Simulation summary

crystal  symmetry  system  method  lowest optical-branch frequency at the BZ center (negative for an imaginary mode) [cm^-1]
Cu4 In1 La1  F-43m, #216  (001) biaxial strain, ε_∥ = +2%, ε_⊥ = 0  PET-OMat-S (machine-learned potential)  90.13